DFT results

PET-OMAD, anharmonic (SCPH), at 300 K (on a structure that the potential relaxed and DFT didn't) run on CdLiSb in P6_3mc, #186, temperature: 300 finished: SCPH atomic volume at 300 K using a machine learning interatomic potential = 23.79 Å^3/atom